Calculated properties

Formula; Space group; System; Functional; Remark; Result
N₅₀Si₅₀ glass (2.854 g/cc); -; -; DFT-r2SCAN; a learned potential made the glass; static relative permittivity 9.96
ScCoAl; Amm2; -; DFT-r2SCAN; -; volume per atom 16 A^3/atom
CSe2; P42/mnm; -; HSE06+D3; -; calculated Eg 3.2 eV
SrCuF₆; R3̄m; -; DFT-r2SCAN; -; "ħω_p 1.69 eV; Fermi velocity vF (rms) 2.10 ×10⁵ m/s; λ × ρ0 37.0 ×10⁻¹⁶ Ω m²; smallest intraband plasma frequency 1.42 eV; maximum plasma frequency 2.13 eV; ρλ product along the best axis 24.6 ×10⁻¹⁶ Ω m²"
Yb₅O₄(SeO₃)₂Cl₃; C2/m; -; DFT-r2SCAN; -; "electron effective mass mn* (density of states) 23 m_e; Nc at 300 K 2.7e+21 per cm³; energy distance to the next-lowest conduction band with the same spin orientation 0.00 eV; hole eff. mass 3.9 m_e; hole density-of-states effective mass 6.5 m_e; effective DOS Nv (T = 300 K) 4.2e+20 per cm³"
Sr₂Bi₃; Pnna; holes; HSE06 + SOC; -; "Seebeck coefficient S at T = 900 K and doping concentration 1e+18 cm⁻³ -14 μV K⁻¹; Seebeck coefficient S at T = 900 K and doping concentration 1e+19 cm⁻³ -14 μV K⁻¹; Seebeck coefficient S at T = 900 K and doping concentration 1e+20 cm⁻³ -14 μV K⁻¹; Seebeck coefficient S at T = 900 K and doping concentration 1e+21 cm⁻³ -16 μV K⁻¹"
LuCuO₂; R3̄m; -; r2SCAN+U+rVV10; -; density 7.82 g/cm³
AgInSe2; R3m; -; r2SCAN+rVV10; -; "real part of the dielectric constant at a wavelength of 633 nm 7.7; dielectric loss factor ε″ at 633 nm wavelength 3.8"
NiPtZn₂; I4/mmm; -; DFT-r2SCAN; -; "interband imaginary permittivity ε″ at 0.5 eV 25; interband imaginary permittivity ε″ at 0.75 eV 19; interband imaginary permittivity ε″ at 1 eV 18; interband imaginary permittivity ε″ at 1.25 eV 20; interband imaginary permittivity ε″ at 1.5 eV 19; interband imaginary permittivity ε″ at 2 eV 15"
ScV₂O₆; Cm; -; r2SCAN+U and HSE06; -; elastic stiffness constant C46 4.8 GPa
In2O(AsO4); P-1; electrons; HSE06 + SOC; -; "Seebeck coefficient S at T = 600 K and doping concentration 1e+18 cm⁻³ -573 μV K⁻¹; Seebeck coefficient S at T = 600 K and doping concentration 1e+19 cm⁻³ -375 μV K⁻¹; Seebeck coefficient S at T = 600 K and doping concentration 1e+20 cm⁻³ -186 μV K⁻¹; Seebeck coefficient S at T = 600 K and doping concentration 1e+21 cm⁻³ -51 μV K⁻¹"
Cu₅As; P6̄2m; -; DFT-r2SCAN; -; "optical reflectivity R at 450 nm 64 %; optical reflectivity R at 550 nm 62 %; optical reflectivity R at 633 nm 65 %; optical reflectivity R at 650 nm 65 %"
Ce₂WN₄; I4/mmm; -; DFT-r2SCAN; -; enthalpy of formation -1.4 eV atom⁻¹
CaGa₄O₇; C2/c; -; DFT-r2SCAN; -; "phonon contribution to the Helmholtz free energy (T = 50 K) 70 meV per atom; phonon contribution to the Helmholtz free energy (T = 100 K) 68 meV per atom; phonon contribution to the Helmholtz free energy (T = 200 K) 58 meV per atom; phonon contribution to the Helmholtz free energy (T = 298 K) 42 meV per atom; phonon contribution to the Helmholtz free energy (T = 600 K) -45 meV per atom; phonon contribution to the Helmholtz free energy (T = 1000 K) -214 meV per atom"
InAl₂NP₂; Imm2; substitutional Sn impurity at the In site (Sn_In), 1 in 5; DSH; doubtful: the moment doesn't fit the electron count, so bands are partly filled on this k-mesh; "calculated largest energy gap near the Fermi level 0.736 eV; calculated gap between the highest occupied and lowest unoccupied levels 0.000 eV; M_tot per cell 0.750 Bohr magnetons; max. atomic spin moment ms 0.116 Bohr magnetons"
Ba₂UVS₆; Fm3̄m; -; DFT-r2SCAN; -; enthalpy of formation -1.9 eV atom⁻¹
ZrTaSn; I4/mmm; -; DFT-r2SCAN; -; "ħω_p 3.78 eV; Fermi velocity vF (rms) 5.09 ×10⁵ m/s; λ × ρ0 18.6 ×10⁻¹⁶ Ω m²; smallest intraband plasma frequency 3.39 eV; maximum plasma frequency 3.95 eV; ρλ product along the best axis 17.7 ×10⁻¹⁶ Ω m²"
HoRhGe₂; Immm; -; DFT-r2SCAN; -; "interband imaginary permittivity ε″ at 3 eV 12; interband imaginary permittivity ε″ at 5 eV 10"
Sr₃CaCu₂O₆; Cm; -; DFT-r2SCAN; -; "phonon contribution to the Helmholtz free energy (T = 50 K) 50 meV per atom; phonon contribution to the Helmholtz free energy (T = 100 K) 49 meV per atom; phonon contribution to the Helmholtz free energy (T = 200 K) 38 meV per atom; phonon contribution to the Helmholtz free energy (T = 298 K) 18 meV per atom; phonon contribution to the Helmholtz free energy (T = 600 K) -83 meV per atom; phonon contribution to the Helmholtz free energy (T = 1000 K) -274 meV per atom"
WMn2Pd9; P4/mmm; -; DFT-r2SCAN; -; "nearest-neighbour Pd–Pd distance 2.71 Å; NN W–Pd separation 2.71 Å; NN Mn–Pd separation 2.73 Å"
IrRhSi2; Pmn21; 2 + 2 superlattice; DFT-r2SCAN; -; average distance between Rh and its 6 nearest neighbours 2.456 Å
PdCu₃Ga₃; P6₃/m; -; DFT-r2SCAN; -; "Ga 4p orbital occupancy per atom 2.4; centroid of the occupied Ga 4p PDOS (EF = 0) -4.30 eV"
CeEr₃S₆; P2₁/m; at 600 K; DFT-r2SCAN; -; "size of cubic forces relative to harmonic forces in per cent for classical thermal motion 24; percent 4-phonon contribution to τ⁻¹ of heat-carrying phonons 9; wave-like tunneling share of κL in percent 15"
Y3Mg3Pt2Au; P-62m; -; DFT-r2SCAN; -; "ħω_p 3.60 eV; Fermi velocity vF (rms) 3.60 ×10⁵ m/s; λ × ρ0 16.0 ×10⁻¹⁶ Ω m²; smallest intraband plasma frequency 2.74 eV; maximum plasma frequency 4.87 eV; ρλ product along the best axis 8.72 ×10⁻¹⁶ Ω m²"